Simulation summary

Formula	Symmetry	Method	Result
C2NiSc	P4/nmm, no. 129	r²SCAN	superconducting gap 0.29 meV; gap spread 87 %; London penetration depth 62 nm; coherence length 170 nm; Sommerfeld coefficient with phonon enhancement 6.6 mJ/(K² mol of formula units); states of both spins at Fermi level 0.47 per eV per atom
Al4LaRhSi2	P4/mmm, no. 123	r²SCAN	superconducting gap 0.11 meV; London penetration depth 62 nm; coherence length 730 nm; Sommerfeld coefficient with phonon enhancement 8.5 mJ/(K² mol of formula units); states of both spins at Fermi level 0.31 per eV per atom; plasma energy 3.8 eV
B2CNi2Th	I4/mmm, no. 139	PBEsol with spin–orbit coupling	superconducting gap 0.62 meV; gap spread 110 %; London penetration depth 49 nm; coherence length 93 nm; Sommerfeld coefficient with phonon enhancement 13 mJ/(K² mol of formula units); states of both spins at Fermi level 0.55 per eV per atom
B2Ru2Sr	I4/mmm, no. 139	r²SCAN	superconducting gap 0.026 meV; London penetration depth 93 nm; coherence length 1800 nm; Sommerfeld coefficient with phonon enhancement 6.9 mJ/(K² mol of formula units); states of both spins at Fermi level 0.43 per eV per atom; plasma energy 2.5 eV
CaSn	Cmcm, no. 63	PBEsol with spin–orbit coupling	superconducting gap 0.032 meV; London penetration depth 76 nm; coherence length 2000 nm; Sommerfeld coefficient with phonon enhancement 3.8 mJ/(K² mol of formula units); states of both spins at Fermi level 0.58 per eV per atom; plasma energy 3.1 eV
IrRhScSi2	I-4m2, no. 119	r²SCAN	superconducting gap 0.016 meV; London penetration depth 51 nm; coherence length 5000 nm; Sommerfeld coefficient with phonon enhancement 6.8 mJ/(K² mol of formula units); states of both spins at Fermi level 0.43 per eV per atom; plasma energy 4.5 eV
C12Rh5Y8	C2/m, no. 12	GGA-PBEsol	superconducting gap 0.095 meV; London penetration depth 110 nm; coherence length 550 nm; Sommerfeld coefficient with phonon enhancement 18 mJ/(K² mol of formula units); states of both spins at Fermi level 0.21 per eV per atom; plasma energy 2.3 eV
B4Ca2Rh5	Fmmm, no. 69	r²SCAN	superconducting gap 1.2 meV; gap spread 95 %; London penetration depth 73 nm; coherence length 42 nm; Sommerfeld coefficient with phonon enhancement 18 mJ/(K² mol of formula units); states of both spins at Fermi level 0.41 per eV per atom
LaP2Rh2	P4/nmm, no. 129	r²SCAN	superconducting gap 0.18 meV; gap spread 70 %; London penetration depth 73 nm; coherence length 290 nm; Sommerfeld coefficient with phonon enhancement 8.7 mJ/(K² mol of formula units); states of both spins at Fermi level 0.50 per eV per atom
Al6AuLa2Pt	P4mm, no. 99	r²SCAN	superconducting gap 0.062 meV; London penetration depth 58 nm; coherence length 1300 nm; Sommerfeld coefficient with phonon enhancement 14 mJ/(K² mol of formula units); states of both spins at Fermi level 0.43 per eV per atom; plasma energy 4.0 eV